Computed values

1. SrGa2O4 (space group P21), Ga vacancy, site 2a at 0.29 0.33 0.81, in the growth that favours it most: r2SCAN with HSE06 band edges defect formation energy at mid-gap 4.66 eV
2. BiI3 (space group P-31m), interstitial I, in equilibrium with the phases into which the crystal would decompose: r2SCAN+rVV10 with HSE06 band edges defect formation energy at mid-gap 1.99 eV
3. Ga2SbAs (space group I-42d), As vacancy, in the growth that favours it most: r2SCAN+rVV10 with HSE06 band edges defect formation energy at mid-gap 2.05 eV
4. As3 Ge2 Si1 (space group No. 12), nitrogen atom occupying an arsenic lattice site (N_As), 4i site, fractional coordinates 0.34, 0, 0.33, growth regime where this defect forms most readily: r2SCAN+rVV10 with HSE06 band edges defect formation energy at mid-gap 2.42 eV